DFT results

Calculations on electrons in CuGa2AsTe2 (I-4m2) with HSE06 + SOC yield a Seebeck coefficient at 600 K and a carrier concentration of 1e+18 cm⁻³ of -418 μV K⁻¹, a Seebeck coefficient at 600 K and a carrier concentration of 1e+19 cm⁻³ of -267 μV K⁻¹ and a Seebeck coefficient at 600 K and a carrier concentration of 1e+20 cm⁻³ of -153 μV K⁻¹. Calculations on Al<sub>7</sub>Ag (R-3m) with DFT-r2SCAN yield an average QTAIM charge of Ag of -0.59 e and an average QTAIM charge of Al of 0.08 e. With r2SCAN+rVV10, we obtain for NpIn<sub>3</sub>Br<sub>7</sub> (Cm) a net magnetic moment μ of 0.27 μ_B/atom. Calculations on PdUSi (Pnma) with DFT-r2SCAN yield an average QTAIM charge of U of 1.47 e, an average QTAIM charge of Pd of -0.97 e and an average QTAIM charge of Si of -0.49 e. Calculations on SrCoCl4 (I41/a) with r2SCAN+U+rVV10 yield an average on-site plus induced spin moment μ<sub>s</sub> per Co of 3 μ_B. Calculations on AuRh<sub>5</sub>Mg<sub>2</sub>B<sub>2</sub> (P4/mbm) with DFT-r2SCAN yield a 450 nm reflectance of 51 %, a 550 nm reflectance of 58 %, a 633 nm reflectance of 57 % and a 650 nm reflectance of 57 %. Calculations on NiAs<sub>2</sub>O<sub>4</sub> (P4<sub>2</sub>/mbc) with r2SCAN+U yield a net magnetic moment μ of 0.00 μ_B/atom. Calculations on the Al<sub>Ge</sub> defect in erbium pyrogermanate (P4<sub>1</sub>2<sub>1</sub>2) with DFT-HSE06 (remark: 4f levels left out) yield a (-1/0) level relative to the valence band maximum of 1.35 eV and a (-1/0) level's depth below the conduction band minimum of 4.42 eV.